Computed values

r²SCAN with HSE06 band edges run on Hg2ZnS3 (Cmc21), Li on Hg's site, in the growth that favours it most finished: defect formation enthalpy with the Fermi energy at midgap = 0.24 eV
r²SCAN+rVV10 with HSE06 band edges run on alpha-zirconium diiodide, zirconium monovacancy (VZr), Wyckoff position 2e (0.69, 0.25, 0.0), at the chemical potential limit most favorable to the defect (remark: further charges may be stable) finished: defect formation enthalpy with the Fermi energy at midgap = 0.68 eV
r²SCAN with HSE06 band edges run on Mg₄CdS₅ (#119), cadmium monovacancy (VCd), in the growth limit that most favours this defect finished: defect formation enthalpy with the Fermi energy at midgap = 2.06 eV
r²SCAN+rVV10 with HSE06 band edges run on SnS₂ (tin(IV) sulfide) (#166), gallium-for-tin substitution (GaSn), 6c site (0, 0, 0.44), most favorable growth conditions for this defect finished: defect formation enthalpy with the Fermi energy at midgap = 1.10 eV
r²SCAN+rVV10 with HSE06 band edges run on Mg2SnSiAs4 (I-4), C on As's site, in the growth that favours it most (remark: further charges may be stable) finished: defect formation enthalpy with the Fermi energy at midgap = 2.65 eV
r²SCAN with HSE06 band edges run on Sr₂GaGeN (#11), silicon-for-gallium substitution (SiGa), in the growth limit that most favours this defect finished: defect formation enthalpy with the Fermi energy at midgap = 1.42 eV
r²SCAN with HSE06 band edges run on Sr₆Sc₂Al₄O₁₅ (#5), strontium monovacancy (VSr), 4c site (0.16, 0.55, 0.97), most favorable growth conditions for this defect finished: defect formation enthalpy with the Fermi energy at midgap = 0.68 eV
r²SCAN+rVV10 with HSE06 band edges run on AgHg2AlTe4 (I-42m), Al on Hg's site, in the growth that favours it most finished: defect formation enthalpy with the Fermi energy at midgap = 0.13 eV
r²SCAN with HSE06 band edges run on Ag₁₀Si₄O₁₃ (#2), arsenic-for-silicon substitution (AsSi), 2i, frac. coords. 0.07 0.97 0.25, atomic μ fixed by the host's decomposition phases finished: defect formation enthalpy with the Fermi energy at midgap = 0.40 eV
r²SCAN+rVV10 with HSE06 band edges run on CdZnSe₂ (#122), europium-for-cadmium substitution (EuCd), in the growth limit that most favours this defect finished: defect formation enthalpy with the Fermi energy at midgap = 1.28 eV
r²SCAN+rVV10 with HSE06 band edges run on SbS₂ (#12), antimony monovacancy (VSb), 4i site at (0.12, 0, 0.41), under the growth conditions most favorable for the defect finished: defect formation enthalpy with the Fermi energy at midgap = 1.16 eV
r²SCAN+rVV10 with HSE06 band edges run on Tl₂HfSe₃ (#11), lead-for-thallium substitution (PbTl), Wyckoff position 2e (0.75, 0.25, 0.5), at the chemical potential limit most favorable to the defect finished: defect formation enthalpy with the Fermi energy at midgap = 0.34 eV
r²SCAN+rVV10 with HSE06 band edges run on Rb₂CdCl₄ (rubidium tetrachlorocadmate) (#139), lithium-for-cadmium substitution (LiCd), in the growth limit that most favours this defect (remark: further charges may be stable) finished: defect formation enthalpy with the Fermi energy at midgap = 0.17 eV
r²SCAN+rVV10 with HSE06 band edges run on Ba₃In₂P₄ (#15), antisite indium on the barium sublattice (InBa), Wyckoff position 4e (0, 0.1, 0.25), at the chemical potential limit most favorable to the defect (remark: further charges may be stable) finished: defect formation enthalpy with the Fermi energy at midgap = 1.13 eV
r²SCAN+rVV10 with HSE06 band edges run on Mg₂Cd₃Se₅ (#119), antisite selenium on the cadmium sublattice (SeCd), at (0, 0, 0) on Wyckoff site 2a, growth optimized to form this defect (remark: further charges may be stable) finished: defect formation enthalpy with the Fermi energy at midgap = 1.70 eV
r²SCAN with HSE06 band edges run on Cu₂InAlSe₄ (#82), magnesium-for-indium substitution (MgIn), in the growth limit that most favours this defect finished: defect formation enthalpy with the Fermi energy at midgap = 0.13 eV